| Compound | Symmetry | System | Method | Result |
|---|---|---|---|---|
| Ba2P2Se6 | P2_1/c | - | r2SCAN and r2SCAN+rVV10 | static dielectric constant ε_0 9.4 |
| BaSnS3 | C2/c | - | r2SCAN+rVV10 shifted to the HSE06 gap | n_∞ 2.51; ε_∞ 6.29; refractive index at a wavelength of 589 nm 2.86; birefringence Δn at long wavelengths 0.063; Δn(589 nm) 0.350; energy at which direct absorption first reaches 1 per micrometre 2.05 eV |
| Fe2Pt | Fd-3m | - | r²SCAN | plasma frequency ω_p 5.50 eV; rms band velocity at the Fermi level 5.68 ×10⁵ m/s; electrical resistivity times electron MFP 10.6 ×10⁻¹⁶ Ω m²; degree of transport spin polarisation 45 % |
| BaRhSbO6 | P312 | - | LDA+SOC | max. atomic spin moment m_s 0.985 μ_B; maximum absolute m_orb over all atomic sites 0.032 μ_B |
| FrReBr6 | C2/c | - | r2SCAN+rVV10 | μ_Re 1.42 μ_B |
| FeB-type YNi | Pnma | (101) surface | the study of adsorption in HSE06+D4 (starting from r2SCAN's structures) | adsorption energy ΔE_H calculated with HSE06+D4 -0.85 eV; E_ads of CO (HSE06+D4) -2.64 eV; HSE06+D4 adsorption energy difference ΔE_H* − ΔE_CO* 1.79 eV |
| C24H36N2NiO8 | P1 | - | HSE | calculated minimum direct energy gap 5.08 eV |
| Sr6Mg2In | Fmmm | - | r²SCAN | μ_In -0.06 μ_B |